LiAlSn3 (P-4m2) / r2SCAN+rVV10 / total magnetic moment per formula unit 0.00 μB
Mg5Rh2Pd (I4/mmm) / r2SCAN / total magnetic moment per formula unit 0.00 μB
V4Rh (C2/m) / r2SCAN / total magnetic moment per formula unit 0.00 μB
Mg2Ru5B4 (Pbam) / r2SCAN / total magnetic moment per formula unit 0.00 μB
BaPdP (P-6m2) / r2SCAN / total magnetic moment per formula unit 0.00 μB
K3PdP2I (P21/m) / r2SCAN+rVV10 / total magnetic moment per formula unit 0.00 μB
CuMgInTe3 (Cm) / r2SCAN+rVV10 / total magnetic moment per formula unit 0.00 μB
strontium subnitride (Sr2N) (Fd-3m) / optB86b-vdW / total magnetic moment per formula unit 0.00 μB
HgSnBi2 (I-42d) / r2SCAN+rVV10 / total magnetic moment per formula unit 0.00 μB
KCdFeCl5 (C2/c) / r2SCAN+U+rVV10 / total magnetic moment per formula unit 0.00 μB
In6Se7 (P21/m) / r2SCAN+rVV10 / total magnetic moment per formula unit 0.00 μB
TlPb2InSe4 (C2/m) / r2SCAN / total magnetic moment per formula unit 0.00 μB
Mn2VO4 (P1) / r2SCAN+U / total magnetic moment per formula unit 3.5 μB
BaTi3S6 (P-31m) / PBE / total magnetic moment per formula unit 0.00 μB
ThAuAl (P-62m) / r2SCAN / total magnetic moment per formula unit 0.00 μB
WP (P-6m2) / r2SCAN / total magnetic moment per formula unit 0.00 μB
WRe3C (P-6m2) / r2SCAN / total magnetic moment per formula unit 0.00 μB
Y6Pt7Ag (R-3) / MS2 / total magnetic moment per formula unit 0.00 μB
Rb2(NO2)I (Cm) / r2SCAN+rVV10 / total magnetic moment per formula unit 0.00 μB
ScTi2Pt3 (P2/m) / r2SCAN / total magnetic moment per formula unit 0.00 μB
FeAl31O48 (R3) / r2SCAN (remark: the magnetic order is undecided) / total magnetic moment per formula unit 5.00 μB
ZrTi2Mo2 (I4/mmm) / LDA / total magnetic moment per formula unit 0.00 μB
yttrium hydride oxide (YHO) (P42/mmc) / r2SCAN / total magnetic moment per formula unit 0.00 μB
TlSbO2 (P4mm) / HSE06 / total magnetic moment per formula unit 0.00 μB
DyAg3Ga2 (P6/mmm) / HSE06 (remark: another spin order may be lower) / total magnetic moment per formula unit 4.42 μB
FeCo3Ga2 (Cmmm) / PBEsol (remark: another spin order may be lower) / total magnetic moment per formula unit 5.13 μB
In3AsS3 (Cm) / r2SCAN / total magnetic moment per formula unit 0.00 μB
LuCu2Ga (P63/mmc) / r2SCAN / total magnetic moment per formula unit 0.00 μB
V2WMo (F-43m) / r2SCAN / total magnetic moment per formula unit 0.00 μB
tin(IV) sulfide (SnS2) (I-42d) / r2SCAN+rVV10 / total magnetic moment per formula unit 0.00 μB
CdCo3O4 (R-3m) / PBEsol (remark: not the ground state) / total magnetic moment per formula unit 8.82 μB
ScMnCo (Imma) / PBE (remark: not the ground state) / total magnetic moment per formula unit 1.20 μB